Formula, Space group, Functional, Result
η-Sn₄Au, Ccce, r2SCAN, unit-cell volume (Z = 4) 509.6 Å³; volume per atom 25.48 Å³
VSnMgO₃F₃, Pca2₁, r2SCAN, unit-cell volume (Z = 4) 403.2 Å³